DFT results

| compound | space group | functional | result |
|---|---|---|---|
| Zr2RuGe2 | P4/mbm | PBEsol | cell volume V (10 atoms) 171.0 Å³; volume per atom 17.10 Å³ |
| Al2Ga2AsSb3 | #156 | r2SCAN | cell volume V 221.3 Å³; number of atoms in the cell 8; volume per atom 27.66 Å³ |
| Ga2In2P3Sb | #6 | PBEsol | cell volume V 196.0 Å³; number of atoms in the cell 8 |
| AgPdF4 | #12 | AM05 | cell volume V (12 atoms) 175.4 Å³; volume per atom 14.62 Å³ |